Calculated properties

[r2SCAN+U] Ga4 O8 V1 in C2/m, No. 12: cell volume (Z = 2) = 286.0 Å³, volume per atom = 11.00 Å³
[DFT-PBEsol] As1 Lu1 O3 in R3m, No. 160: cell volume (hexagonal axes, Z = 3) = 246.0 Å³
[vdW-DF-C09] Al1 Ru6 Ti1 in Pmm2, No. 25: cell volume (Z = 1) = 110.2 Å³, volume per atom = 13.77 Å³
[DFT-r2SCAN] Br1 Cd1 S2 Sb1 in C2/m, No. 12: cell volume (Z = 4) = 505.6 Å³
[rev-vdW-DF2] Li2 Se3 Th1 in R3, No. 146: cell volume (hexagonal axes) = 940.0 Å³, number of formula units Z = 6
[PET-OMAD-S (machine-learned potential)] Sn2 W1 in P6222, No. 180: cell volume = 172.0 Å³, number of formula units Z = 3
[DFT-r2SCAN] Hg3 Li1 in Pm-3m, No. 221: cell volume = 87.04 Å³, number of atoms in the cell = 4
[r2SCAN+rVV10] Cd2 K1 Mn2 P3 in R3m, No. 160: cell volume (hexagonal axes) = 531.6 Å³, number of atoms in the cell = 24, volume per atom = 22.15 Å³
[DFT-r2SCAN] Hg2 Ni1 in I4/mmm, No. 139: cell volume (Z = 2) = 106.6 Å³
[PET-OMat-S (machine-learned potential)] In5 Pd1 in P4/mmm, No. 123: cell volume (Z = 1) = 161.3 Å³
[DFT-PBE] N4 Nb3 Ta1 in Pmm2, No. 25: cell volume = 87.53 Å³, number of formula units Z = 1, volume per atom = 10.94 Å³
[r2SCAN+rVV10] tantalum digermanide (TaGe2) in Fddd, No. 70: cell volume (Z = 8) = 384.7 Å³
[r2SCAN+rVV10] Al1 Cu1 Te4 Zn2 in I-42m, No. 121: cell volume (16 atoms) = 441.0 Å³, volume per atom = 27.56 Å³
[PBE+D3(BJ)] Sb4 Se3 Te3 in P2/m, No. 10: cell volume = 288.6 Å³, number of formula units Z = 1
[r2SCAN+rVV10] Ba2 Ga1 Pd4 Sn1 in P21/m, No. 11: cell volume (16 atoms) = 358.4 Å³, volume per atom = 22.40 Å³
[DFT-PBEsol] Co1 Ni1 Pd1 in I4mm, No. 107: cell volume = 72.17 Å³, number of atoms in the cell = 6
[SG4] Cd2SeTe in R3m: cell volume (hexagonal axes, 24 atoms) = 747.8 Å³, volume per atom = 31.16 Å³
[DFT-PBEsol] Cl6 K2 Rb1 Sb1 in Fm-3m, No. 225: cell volume = 1442 Å³, number of formula units Z = 4, volume per atom = 36.06 Å³
[DFT-r2SCAN] Ag4 Se5 Sn1 in P1, No. 1: cell volume = 270.8 Å³, number of atoms in the cell = 10
[DFT-PBEsol] Ba1 Fe2 S4 in P6322, No. 182: cell volume = 343.9 Å³, number of formula units Z = 2
[r2SCAN+U] Bi1 Ni14 O56 Tl1 Y16 in C2/m, No. 12: cell volume (176 atoms) = 1955 Å³, volume per atom = 11.11 Å³
[DFT (LDA)] Au1 Ni1 Ti4 in P4/mmm, No. 123: cell volume = 89.12 Å³, number of formula units Z = 1, volume per atom = 14.85 Å³
[DFT-r2SCAN] BaAu4In4 in P42/nmc: cell volume = 443.2 Å³, number of atoms in the cell = 18
[DFT-r2SCAN] Y2MgO4 in P21/c: cell volume = 365.4 Å³, number of formula units Z = 4, volume per atom = 13.05 Å³